Computed values

| Compound | Symmetry | Theory | Result |
|---|---|---|---|
| Ag7NbS6 | P1 | r2SCAN | electron mass (at 18° from c) 0.25 m_e; electron mass (at 15° from b) 0.29 m_e; electron mass (at 23° from a) 0.35 m_e |
| BaDyFe4O7 | P1 | r²SCAN+U | electron mass (at 11° from [111]) 5.0 m_e; electron mass (at 11° from [01−1]) 8.7 m_e; electron mass (at 9° from [1−1−1]) 13 m_e |
| LiCoN | Pnma | r2SCAN | electron mass (along b) 0.62 m_e; electron mass (along a) 2.0 m_e; electron mass (along c) 2.1 m_e |
| silver lanthanum double molybdate | I-4 | r2SCAN | electron mass (in the ab plane) 1.3 m_e; electron mass (along c) 24 m_e |
| Cs3LaSm2Te6 | C2/m | r²SCAN+rVV10 | electron mass (along b) 0.45 m_e; electron mass (along a) 0.45 m_e; electron mass (normal to the ab plane) 0.63 m_e |
| La3EuO4Cl4 | Pmm2 | r2SCAN | electron mass (along a) 3.0 m_e |
| CsNa2Au3Sb2 | R-3m | r²SCAN+rVV10 | electron mass (in the ab plane) 0.16 m_e; electron mass (along c) 0.29 m_e |
| GdBe3As3 | R-3 | r2SCAN | electron mass (in the ab plane) 0.34 m_e; electron mass (along c) 2.1 m_e |